Calculated properties

Ni3AlTe4 (No. 121) by PBEsol+DMFT → γ 21.464 mJ/(mol K²)
Si22.8Al10.4Zr4.4B2.4O33N27 glass by r2SCAN+rVV10 (remark: a learned potential made the glass) → S_vib(300 K) 1.52 k_B per atom, phonon zero-point energy 102 meV per atom
Ni5Ga3 with 5 of 15 Ni atoms replaced by Cu and 4 of 9 Ga atoms by Al by DFT-r2SCAN → relative volume of formation -12.5 %, heat of formation -0.374 eV/atom, reaction energy for formation from competing phases 0.029 eV/atom
Nb2C (niobium subcarbide) (No. 164), under +3.6% shear between [1-100] and [11-20] by PBEsol+DMFT → γ 3.015 mJ/(mol K²); vs measured: unstrained Nb2C (orthorhombic): Sommerfeld coefficient 0.84 mJ/(mol K²) (low-temperature specific heat)
Ti3Sn12TeO32 (No. 69), element: Te by a learned potential, harmonic, on a structure that the potential relaxed and DFT didn't → upper-to-lower edge frequency ratio of the lowest phonon band gap (machine-learning potential, 1 if no gap) 1, zero-point energy from a machine-learned potential 71.4 meV per atom, vibrational entropy at 298 K from a machine-learning potential 845 J/(mol K), tellurium phonon band centre from a machine-learned interatomic potential 174 cm⁻¹, rms displacement of Te along one axis at 298 K from a machine-learned potential 0.065 Å
YPd2Si (P63/mmc), (10-10) surface, 7.3 Å film by PBEsol+DMFT → γ 6.432 mJ/(mol K²)
Mo4Au3O12 (Im-3), on the lattice of Mo4Cu3O12 by PBEsol+DMFT → γ 19.72 mJ/(mol K²)
Ba4RhBi (No. 15) by DFT-r2SCAN → formation energy relative to the convex hull 97 meV per atom, cohesive energy per atom 3.20 eV/atom, electronic density of states at the Fermi level N(EF) 0.65 per eV per atom, unrenormalized Sommerfeld coefficient γ0 9.18 mJ/(mol K²), mass density 5.57 g/cc, heat of formation with spin-orbit effects included -0.548 eV/atom
V2RhSi2 (No. 127) by PBEsol+DMFT → γ 12.705 mJ/(mol K²)
MnTiN2 (No. 141) by DFT-r2SCAN → formation energy relative to the convex hull 30 meV per atom, cohesive energy per atom 5.61 eV/atom, electronic density of states at the Fermi level N(EF) 0.30 per eV per atom, unrenormalized Sommerfeld coefficient γ0 2.84 mJ/(mol K²), mass density 5.68 g/cc
CaCu4Ag8 (No. 139) by DFT-r2SCAN → formation energy relative to the convex hull 39 meV per atom, cohesive energy per atom 3.16 eV/atom, electronic density of states at the Fermi level N(EF) 0.29 per eV per atom, unrenormalized Sommerfeld coefficient γ0 8.8 mJ/(mol K²), mass density 8.89 g/cc
LaPd3P (No. 41) by DFT-r2SCAN → formation energy relative to the convex hull 0.0 meV per atom, cohesive energy per atom 4.91 eV/atom, electronic density of states at the Fermi level N(EF) 0.19 per eV per atom, unrenormalized Sommerfeld coefficient γ0 2.20 mJ/(mol K²), mass density 8.66 g/cc
Sc3PtC (No. 74) by DFT-r2SCAN → formation energy relative to the convex hull 7 meV per atom, cohesive energy per atom 5.96 eV/atom, electronic density of states at the Fermi level N(EF) 0.92 per eV per atom, unrenormalized Sommerfeld coefficient γ0 10.85 mJ/(mol K²), mass density 6.52 g/cc, heat of formation with spin-orbit effects included -0.888 eV/atom
ScWMo (Imma) by DFT-r2SCAN → formation energy relative to the convex hull 62 meV per atom, cohesive energy per atom 5.82 eV/atom, electronic density of states at the Fermi level N(EF) 1.04 per eV per atom, unrenormalized Sommerfeld coefficient γ0 7.32 mJ/(mol K²), mass density 9.85 g/cc, heat of formation with spin-orbit effects included 0.066 eV/atom
Sr2Ca2Ni3C5 (No. 12) by DFT-r2SCAN → formation energy relative to the convex hull 32 meV per atom, cohesive energy per atom 5.19 eV/atom, electronic density of states at the Fermi level N(EF) 0.19 per eV per atom, unrenormalized Sommerfeld coefficient γ0 5.3 mJ/(mol K²), mass density 4.13 g/cc
Y2BiAs (No. 166) by r2SCAN+rVV10 → formation energy relative to the convex hull 30 meV per atom, cohesive energy per atom 5.03 eV/atom, electronic density of states at the Fermi level N(EF) 0.13 per eV per atom, unrenormalized Sommerfeld coefficient γ0 1.24 mJ/(mol K²), mass density 6.95 g/cc, heat of formation with spin-orbit effects included -1.453 eV/atom
ZrTiAs (No. 139), P = 5 GPa by PBEsol+DMFT → γ 4.170 mJ/(mol K²)
Fe-B-Sc glass (14 at.% B and 13 at.% Sc, balance Fe) by DFT-r2SCAN (remark: a learned potential made the glass) → S_vib(300 K) 3.30 k_B per atom, phonon zero-point energy 43.2 meV per atom
Ce2GeTaN5 (No. 36) by DFT-r2SCAN → formation energy relative to the convex hull 55 meV per atom, cohesive energy per atom 6.10 eV/atom, electronic density of states at the Fermi level N(EF) 0.37 per eV per atom, unrenormalized Sommerfeld coefficient γ0 7.83 mJ/(mol K²), mass density 8.62 g/cc
MgHfPd2 (No. 225) by PET-OMAD-S (machine-learned potential) → frequency of the lowest Γ-point optical mode (negative values denote imaginary frequencies) 98.19 cm⁻¹, mean coefficient of linear thermal expansion at T = 300 K 12.45 ppm/K, overall Grueneisen parameter (T = 300 K) 2.082, Cp at 300 K 97.36 J/(mol K), S(298.15 K) 154.36 J/(mol K)
YVO3 (No. 62) by harmonic phonons in HSE06 (with PBEsol+U's Born charges) → S_vib (298 K, HSE06) 88.5 J/(mol K), heat capacity at 298 K in the harmonic approximation (HSE06) 95.5 J/(mol K), upper edge divided by lower edge of the lowest-frequency gap in the HSE06 phonon spectrum (set to 1 without a gap) 1.09, highest Γ-point phonon frequency without LO-TO splitting (HSE06) 695 cm⁻¹, minimum phonon frequency ω_min from the HSE06 hybrid functional (negative if imaginary, otherwise 0) 0 cm⁻¹, lowest HSE06 optical phonon frequency at Γ (negative if imaginary) 117 cm⁻¹
ScMg3Pt3 (No. 65) by DFT-r2SCAN → formation energy relative to the convex hull 93 meV per atom, cohesive energy per atom 4.62 eV/atom, electronic density of states at the Fermi level N(EF) 0.35 per eV per atom, unrenormalized Sommerfeld coefficient γ0 5.81 mJ/(mol K²), mass density 9.17 g/cc, heat of formation with spin-orbit effects included -0.848 eV/atom
Cu3Sn with 3 of 30 Cu atoms replaced by Ni by DFT-r2SCAN → relative volume of formation -10.1 %, heat of formation -0.0192 eV/atom, reaction energy for formation from competing phases 0.040 eV/atom
Sr2PdZn4Ge3 (No. 115) by DFT-r2SCAN → formation energy relative to the convex hull 44 meV per atom, cohesive energy per atom 3.00 eV/atom, electronic density of states at the Fermi level N(EF) 0.31 per eV per atom, unrenormalized Sommerfeld coefficient γ0 7.3 mJ/(mol K²), mass density 6.36 g/cc